r²SCAN predicts that B1 sodium hydride has a volume of the unit cell (Z = 4) of 111.0 Å³.
PET-OMAD-S (machine-learned potential) gives AlCuMg6 (Amm2, #38) a cell volume V of 310.6 Å³ and a number of formula units Z of 2.
r²SCAN predicts that InAuZr (Cmcm, #63) has a cell volume V of 244.9 Å³ and a number of atoms in the cell of 12.
vdW-DF-cx predicts that oxygen (P42/mnm, #136) has a cell volume (4 atoms) of 68.06 Å³.
r²SCAN+rVV10 predicts that AlCuSeS (I212121, #24) has a unit-cell volume of 315.2 Å³ and a number of atoms in the cell of 16.
EAM (force field) gives gamma-CuTi-type AgTi a unit cell volume of 70.80 Å³, a number of atoms in the cell of 4 and a volume per atom of 17.70 Å³.
r²SCAN+rVV10 predicts that ScGe2As4 (P-3m1, #164) has a conventional cell volume of 165.3 Å³ and a number of atoms in the cell of 7.
r²SCAN+rVV10 predicts that Np2LiRb3S6 (C2/m, #12) has a volume of the conventional unit cell (24 atoms) of 646.8 Å³.
PBE gives SrNiGa3 (Cmcm) a volume of the unit cell (20 atoms) of 391.2 Å³.
MACE-MPA-0 (machine-learned potential) predicts that AuSrO2 (R-3m, #166) has a unit cell volume (hexagonal axes) of 244.7 Å³ and a number of formula units Z of 3.
PBEsol gives Sn3Mg4S7 (Imm2, #44) a unit-cell volume (Z = 2) of 572.0 Å³.
GFN1-xTB (tight binding) predicts that ordered AlP0.2As0.8 (Cm, #8) has a unit cell volume (20 atoms) of 431.5 Å³.
PBE predicts that PtV2 (Cmcm, #63) has a unit cell volume (Z = 4) of 169.8 Å³.
LDA predicts that rock-salt CsCl (Fm-3m) has a cell volume V (Z = 4) of 304.0 Å³ and a volume per atom of 37.99 Å³.
PBEsol predicts that HfGe2SiO8 (Pm, #6) has a unit cell volume of 117.2 Å³ and a number of atoms in the cell of 12.
r²SCAN predicts that Al2CuRh (P4mm, #99) has a conventional cell volume (Z = 1) of 54.26 Å³ and a volume per atom of 13.57 Å³.